We ran r2SCAN on ordered AlSb0.5P0.5 (P-4m2, No. 115) and found that its ΔHf is -0.4 eV atom⁻¹.

When C6H17NO2P2 (P-1, No. 2) is calculated with r2SCAN+rVV10, the ΔHf is -0.4 eV atom⁻¹.